First-principles data

Task: estimate the r2SCAN result for La2Zn2SbAsO2 (P4mm, no. 99).
Answer: highest phonon frequency 514 cm-1, highest longitudinal phonon frequency at gamma 514 cm-1, mean phonon frequency 183 cm-1, Debye temperature of the mean phonon frequency 350 K, widest phonon gap 30 cm-1 and zero point energy 34.0 meV/atom

Task: estimate the r2SCAN result for LiErP4O12 (C2/c, no. 15).
Answer: highest phonon frequency 1349 cm-1, highest longitudinal phonon frequency at gamma 1340 cm-1, mean phonon frequency 531 cm-1, Debye temperature of the mean phonon frequency 1019 K, widest phonon gap 106 cm-1 and zero point energy 98.8 meV/atom

Task: estimate the r2SCAN result for LiEu2(CN2)I3 (Fd-3m, no. 227).
Answer: highest phonon frequency 2072 cm-1, mean phonon frequency 282 cm-1, Debye temperature of the mean phonon frequency 540 K, widest phonon gap 727 cm-1, zero point energy 52.4 meV/atom and isochoric specific heat at 298 K 0.262 J/(g K)

Q: What does r2SCAN give for VP4 (C2/c, no. 15)?
A: The highest phonon frequency is 511 cm-1, the mean phonon frequency is 307 cm-1, the Debye temperature of the mean phonon frequency is 590 K, the widest phonon gap is 28 cm-1, the zero point energy is 57.2 meV/atom and the isochoric specific heat at 298 K is 0.587 J/(g K).

Q: What does r2SCAN give for Li-natrolite (Li2Al2Si3O10·2H2O)?
A: The highest phonon frequency is 3737 cm-1, the mean phonon frequency is 695 cm-1, the Debye temperature of the mean phonon frequency is 1332 K, the widest phonon gap is 1836 cm-1, the zero point energy is 129.2 meV/atom and the isochoric specific heat at 298 K is 0.987 J/(g K).

Task: estimate the r2SCAN result for V6C5 (P3112, no. 151).
Answer: highest phonon frequency 826 cm-1, mean phonon frequency 455 cm-1, Debye temperature of the mean phonon frequency 873 K, widest phonon gap 145 cm-1, zero point energy 84.6 meV/atom and isochoric specific heat at 298 K 0.506 J/(g K)

Task: estimate the r2SCAN result for RbEr(SeO3)Cl2 (P21/c).
Answer: highest phonon frequency 869 cm-1, highest longitudinal phonon frequency at gamma 869 cm-1, mean phonon frequency 254 cm-1, Debye temperature of the mean phonon frequency 488 K, widest phonon gap 137 cm-1 and zero point energy 47.3 meV/atom

Task: estimate the r2SCAN result for Mg3BiN (Pm-3m, no. 221).
Answer: highest phonon frequency 515 cm-1, highest longitudinal phonon frequency at gamma 495 cm-1, mean phonon frequency 240 cm-1, Debye temperature of the mean phonon frequency 461 K, widest phonon gap 27 cm-1 and zero point energy 44.7 meV/atom

Q: What does r2SCAN+rVV10 give for Ga2Te3 (I41md, no. 109)?
A: The highest phonon frequency is 261 cm-1, the highest longitudinal phonon frequency at gamma is 261 cm-1, the mean phonon frequency is 126 cm-1, the Debye temperature of the mean phonon frequency is 241 K, the widest phonon gap is 13 cm-1 and the zero point energy is 23.3 meV/atom.
Measurements on Ga2Te3 (zinc-blende, F-43m) find a Debye temperature of 245 K (polycrystal, from elastic constants, sound velocities).

Task: estimate the r2SCAN result for bixbyite Dy2O3.
Answer: highest phonon frequency 608 cm-1, highest longitudinal phonon frequency at gamma 607 cm-1, mean phonon frequency 306 cm-1, Debye temperature of the mean phonon frequency 587 K, widest phonon gap 49 cm-1 and zero point energy 56.9 meV/atom
In experiments on it, the Debye temperature is 377.9 K (Mn2O3 type, polycrystal, 298 K, from elastic constants).

Task: estimate the r2SCAN result for SmZn3P3 (P63/mmc, no. 194) (remark: has imaginary modes; may be too low, without LO-TO splitting).
Answer: highest phonon frequency 373 cm-1

Q: What does r2SCAN give for Lu2TiO5 (Pnma, no. 62)?
A: The highest phonon frequency is 889 cm-1, the highest longitudinal phonon frequency at gamma is 889 cm-1, the mean phonon frequency is 353 cm-1, the Debye temperature of the mean phonon frequency is 677 K, the widest phonon gap is 40 cm-1 and the zero point energy is 65.6 meV/atom.

Task: estimate the r2SCAN+rVV10 result for Cu2HgGeTe2Se2 (C2, no. 5) (remark: may be too low, without LO-TO splitting).
Answer: highest phonon frequency 258 cm-1

Q: What does r2SCAN give for Ca2LaRuO6 (Pc)?
A: The highest phonon frequency is 702 cm-1, the mean phonon frequency is 319 cm-1, the Debye temperature of the mean phonon frequency is 613 K, the widest phonon gap is 28 cm-1, the zero point energy is 59.4 meV/atom and the isochoric specific heat at 298 K is 0.481 J/(g K).

Task: estimate the r2SCAN+rVV10 result for Ca5MgTe6 (C2/m, no. 12).
Answer: highest phonon frequency 235 cm-1, highest longitudinal phonon frequency at gamma 235 cm-1, mean phonon frequency 126 cm-1, Debye temperature of the mean phonon frequency 242 K, widest phonon gap 12 cm-1 and zero point energy 23.4 meV/atom

Q: What does r2SCAN give for M'-fergusonite EuTaO4?
A: The highest phonon frequency is 816 cm-1, the highest longitudinal phonon frequency at gamma is 816 cm-1, the mean phonon frequency is 350 cm-1, the Debye temperature of the mean phonon frequency is 671 K, the widest phonon gap is 0 cm-1 and the zero point energy is 65.1 meV/atom.